Calculated properties

We ran HSE06 on Cs2PtF6 (P-3m1) and found that its cell volume V (Z = 1) is 177.4 Å³. We ran MACE-MPA-0 (machine-learned potential) on hcp In (P63/mmc) and found that its unit cell volume (2 atoms) is 54.80 Å³. When Ca2PbBr6 (C2/m) is calculated with rVV10, the cell volume is 603.4 Å³ and the number of formula units Z is 2. When Cs2HgTe4 (I-42d) is calculated with r2SCAN+rVV10, the volume of the unit cell is 1276 Å³ and the number of formula units Z is 4. When Na2O (Fm-3m) is calculated with HSE06, the volume of the conventional unit cell is 167.2 Å³, the number of formula units Z is 4 and the volume per atom is 13.93 Å³. When NbC (P63/mmc) is calculated with r2SCAN, the conventional cell volume is 44.88 Å³ and the number of atoms in the cell is 4. We ran rev-vdW-DF2 on CrPtS4 (P2/m) and found that its conventional cell volume is 104.9 Å³ and its number of atoms in the cell is 6. When CdTe is calculated with bond-order (force field), the volume of the unit cell (8 atoms) is 272.7 Å³.